Formula & Functional & Remark & Result \\
\hline
a-SiO$_{0.898}$N$_{0.735}$ & r2SCAN+rVV10 & a learned potential made the glass; this method failed its lab check; its conductivities tend to be low & thermal conductivity at 600 K from Allen-Feldman theory 1.35 W/(m·K) \\
amorphous 49.4ZrO$_2$–12.4La$_2$O$_3$–22.5SiO$_2$–15.7HfO$_2$ (mol%) & r2SCAN+rVV10 & a learned potential made the glass; this method failed its lab check; its conductivities tend to be low & thermal conductivity at 100 K from Allen-Feldman theory 0.391 W/(m·K); thermal conductivity at 150 K from Allen-Feldman theory 0.541 W/(m·K); thermal conductivity at 200 K from Allen-Feldman theory 0.649 W/(m·K); thermal conductivity at 250 K from Allen-Feldman theory 0.724 W/(m·K); thermal conductivity at 400 K from Allen-Feldman theory 0.845 W/(m·K); thermal conductivity at 500 K from Allen-Feldman theory 0.882 W/(m·K) \\